Calculated properties

We ran DFT (r2SCAN) on monoclinic Ge9Hf10O40Te (C2, No. 5) and found that its self-trapping energy E_ST of a hole is 0.95 eV and its STH level depth is 1.95 eV.